First-principles data

| Crystal | Space group | Theory | DOS at EF [per eV per atom] |
|---|---|---|---|
| Sc2Ti4Al3C3 | C2/c | r²SCAN | 0.38 |
| Y2Rh2ZnAl | Ibam | r²SCAN | 0.60 |
| Sr2Ca2MnFe3O12 | Pm | r²SCAN+U | 0.11 |
| MoSi | Cmcm | r²SCAN | 0.41 |
| LaCu4Ge2 | Cmmm | r²SCAN | 0.30 |
| YMnAl4 | Pmma | r²SCAN | 0.32 |
| Ni12GaAs3 | P4/mmm | r²SCAN | 0.60 |
| Hf4CuGa | P4/mcc | r²SCAN | 1.06 |